## CaRh2 intermetallic [Fd-3m]
PET-OMat-S (machine-learned potential) results
V/N: 18.0 Å³/atom